Compound & Symmetry & Theory & Remark & Result \\
\hline
monoclinic Hf2MnAs2 & Cm & r2SCAN meta-GGA & doubtful & unit-cell volume 363.0 Å³; number of atoms in the cell 20 \\
CoSb3 & Im-3 & HSEsol & - & unit-cell volume 710.4 Å³; number of atoms in the cell 32; volume per atom 22.20 Å³ \\